crystal; space group; functional; result
Ca2Mg3Ga; R-3m; r²SCAN; "mean Ca Bader volume 17.2 Å^3; mean Mg Bader volume 19.5 Å^3; mean Ga Bader volume 47.0 Å^3"
C30H26Co3O16; P-1; r²SCAN+rVV10; "mean Co Bader volume 9.2 Å^3; mean H Bader volume 4.7 Å^3; mean C Bader volume 10.0 Å^3; mean O Bader volume 15.1 Å^3"
La3Ni2Si4; C2/m; r²SCAN; "mean La Bader volume 22.1 Å^3; mean Ni Bader volume 18.1 Å^3; mean Si Bader volume 21.7 Å^3"
MgZr5Co6; Immm; r²SCAN; "mean Mg Bader volume 5.7 Å^3; mean Zr Bader volume 14.2 Å^3; mean Co Bader volume 19.3 Å^3"
Y3Pt8In; R3m; r²SCAN; "mean Y Bader volume 14.5 Å^3; mean Pt Bader volume 20.0 Å^3; mean In Bader volume 18.6 Å^3"
AgCdCr4Se8; F-43m; r²SCAN; "mean Ag Bader volume 22.9 Å^3; mean Cd Bader volume 21.5 Å^3; mean Cr Bader volume 10.9 Å^3; mean Se Bader volume 27.8 Å^3"
Ba2Ag4SnGe3; P-4m2; r²SCAN; "mean Ba Bader volume 26.5 Å^3; mean Ag Bader volume 22.6 Å^3; mean Sn Bader volume 26.1 Å^3; mean Ge Bader volume 23.5 Å^3"
CaIrZnGa; C2/m; r²SCAN; "mean Ca Bader volume 14.0 Å^3; mean Ir Bader volume 25.9 Å^3; mean Zn Bader volume 18.6 Å^3; mean Ga Bader volume 17.1 Å^3"
Rb2ZrCl8; C2/m; r²SCAN+rVV10; "mean Rb Bader volume 29.1 Å^3; mean Zr Bader volume 11.6 Å^3; mean Cl Bader volume 32.9 Å^3"
Ca2Rh4InSn3; P-4m2; r²SCAN; "mean Ca Bader volume 14.6 Å^3; mean Rh Bader volume 24.0 Å^3; mean In Bader volume 20.3 Å^3; mean Sn Bader volume 22.4 Å^3"
Hf2Ti3In3; Immm; r²SCAN; "mean Hf Bader volume 19.9 Å^3; mean Ti Bader volume 14.5 Å^3; mean In Bader volume 25.6 Å^3"
La2YPd4Sn3; P-4m2; r²SCAN; "mean La Bader volume 24.4 Å^3; mean Y Bader volume 16.7 Å^3; mean Pd Bader volume 24.3 Å^3; mean Sn Bader volume 24.4 Å^3"
Ba5Sr2Zn; Pbam; r²SCAN; "mean Ba Bader volume 57.2 Å^3; mean Sr Bader volume 49.1 Å^3; mean Zn Bader volume 54.4 Å^3"
C17H16AgClN2; P-1; r²SCAN+rVV10; "mean Ag Bader volume 25.6 Å^3; mean C Bader volume 10.9 Å^3; mean N Bader volume 11.1 Å^3; mean H Bader volume 6.3 Å^3; mean Cl Bader volume 30.6 Å^3"
CaIr4Bi12; Im-3; r²SCAN+rVV10; "mean Ca Bader volume 17.0 Å^3; mean Ir Bader volume 23.5 Å^3; mean Bi Bader volume 29.4 Å^3"
BaCaGe2; Pnma; r²SCAN; "mean Ba Bader volume 30.3 Å^3; mean Ca Bader volume 16.3 Å^3; mean Ge Bader volume 35.1 Å^3"
TeSe2; C2/m; r²SCAN+rVV10; "mean Te Bader volume 37.1 Å^3; mean Se Bader volume 29.6 Å^3"
SrMg11Cu; C2/m; r²SCAN; "mean Sr Bader volume 22.5 Å^3; mean Mg Bader volume 17.3 Å^3; mean Cu Bader volume 60.0 Å^3"
Sr3Ge5; P-62m; r²SCAN; "mean Sr Bader volume 20.6 Å^3; mean Ge Bader volume 30.6 Å^3"
Ca11Pd4Ag9; Cmmm; r²SCAN; "mean Ca Bader volume 14.8 Å^3; mean Pd Bader volume 27.7 Å^3; mean Ag Bader volume 33.1 Å^3"
MgPt; P4/mmm; r²SCAN; "mean Mg Bader volume 5.1 Å^3; mean Pt Bader volume 25.8 Å^3"
Na3OsN3; Cmcm; r²SCAN; "mean Na Bader volume 9.0 Å^3; mean Os Bader volume 24.1 Å^3; mean N Bader volume 20.1 Å^3"
Ba2GaSbO6; Fm-3m; r²SCAN; "mean Ba Bader volume 20.4 Å^3; mean Ga Bader volume 7.2 Å^3; mean Sb Bader volume 8.8 Å^3; mean O Bader volume 12.3 Å^3"
Ba4SiI3; P2/c; r²SCAN+rVV10; "mean Ba Bader volume 31.8 Å^3; mean Si Bader volume 52.7 Å^3; mean I Bader volume 53.7 Å^3"
Ba2Mn2As2O; C2/m; r²SCAN; "mean Ba Bader volume 26.4 Å^3; mean Mn Bader volume 13.9 Å^3; mean As Bader volume 33.0 Å^3; mean O Bader volume 15.1 Å^3"
CsCrBr3; C2/c; r²SCAN+U+rVV10; "mean Cs Bader volume 38.0 Å^3; mean Cr Bader volume 12.2 Å^3; mean Br Bader volume 35.8 Å^3"
black dioptase (CuSiO3); R-3; r²SCAN; "mean Cu Bader volume 13.3 Å^3; mean Si Bader volume 2.8 Å^3; mean O Bader volume 16.1 Å^3"
Tl3InS3; P21/m; r²SCAN+rVV10; "mean Tl Bader volume 31.3 Å^3; mean In Bader volume 15.2 Å^3; mean S Bader volume 25.6 Å^3"
Zr6RhPt; R-3; r²SCAN; "mean Zr Bader volume 17.2 Å^3; mean Rh Bader volume 27.6 Å^3; mean Pt Bader volume 29.5 Å^3"
Y3MgAgAu2Al2; Amm2; r²SCAN; "mean Y Bader volume 16.1 Å^3; mean Mg Bader volume 7.8 Å^3; mean Ag Bader volume 33.6 Å^3; mean Au Bader volume 34.8 Å^3; mean Al Bader volume 17.3 Å^3"
Y2RhIrZn; Imm2; r²SCAN; "mean Y Bader volume 15.4 Å^3; mean Rh Bader volume 24.5 Å^3; mean Ir Bader volume 27.5 Å^3; mean Zn Bader volume 16.4 Å^3"
CsSrUBr6; P-31c; r²SCAN+U; "mean Cs Bader volume 41.5 Å^3; mean Sr Bader volume 19.8 Å^3; mean U Bader volume 23.1 Å^3; mean Br Bader volume 45.3 Å^3"